DFT results

compound; symmetry; method; R at λ = 450 nm [%]; R at λ = 550 nm [%]; R at λ = 633 nm [%]; R at λ = 650 nm [%]
SrZn5; Cmcm; DFT-r2SCAN; 60; 63; 56; 55
cubic Al7 Cu16 Ho6; Fm3̄m, no. 225; DFT-r2SCAN; 50; 55; 63; 65
orthorhombic Au3 Ca2 In4; Pnma, no. 62; DFT-r2SCAN; 63; 60; 60; 60
tetragonal Ga2 La2 Sn1; P4/mbm, no. 127; DFT-r2SCAN; 55; 57; 59; 58